DFT results

formula  space group  method  result
Pb₂SeSO₆  Pm  SCAN  cell volume (10 atoms) 149.2 Å³
Cu₂SnSe₂S  Cmc2₁  HSE06  conventional cell volume (24 atoms) 540.0 Å³
Ti₂HfC  P6₃/mmc  r²SCAN  volume of the unit cell (8 atoms) 122.6 Å³
caesium manganese chloride  R3̄m  r2SCAN+U+rVV10  unit cell volume (hexagonal axes) 1238 Å³; number of atoms in the cell 45; volume per atom 27.50 Å³
LiAuRe2O8  I-4  SevenNet-l3i5 (machine-learned potential)  volume of the unit cell (Z = 2) 347.4 Å³
BaAgBi  P6₃/mmc  r2SCAN+rVV10  cell volume 196.1 Å³; number of atoms in the cell 6
Cu3Au-type MnPt₃  -  r2SCAN+rVV10  unit-cell volume 59.37 Å³; number of atoms in the cell 4
InSbF₆  C2/m  PET-MAD-S 1.6 (machine-learned potential)  unit cell volume 279.3 Å³; number of formula units Z 2
PbSnSe₂  Pmn2₁  r2SCAN+rVV10  volume of the conventional unit cell (Z = 2) 223.9 Å³
rock salt strontium monoselenide  -  r²SCAN  unit cell volume 247.0 Å³; number of formula units Z 4
Al₃AsS₃  Pc  r2SCAN+rVV10  conventional cell volume (Z = 2) 310.2 Å³
Na3Hg4Tl2  Cccm  r²SCAN  cell volume 916.6 Å³; number of atoms in the cell 36; volume per atom 25.46 Å³
MgCuO2  Pm  MACE-MPA-0 (machine-learned potential)  unit cell volume (Z = 4) 200.8 Å³
CsAlSTe  Pmm2  PBEsol  conventional cell volume 139.4 Å³; number of formula units Z 1; volume per atom 34.86 Å³
KScHf₃CN₄  R3m  r²SCAN  cell volume V (hexagonal axes) 394.8 Å³; number of formula units Z 3
Y₂Zn₂Cd  P4/mbm  HSEsol  unit-cell volume 223.0 Å³; number of atoms in the cell 10